Calculated properties

Compound & Space group & Theory & Unit cell volume (14 atoms) [Å³] \\
\hline
Cr2 Li4 O7 Tc1 & No. 1 & r²SCAN+U & 122.2 \\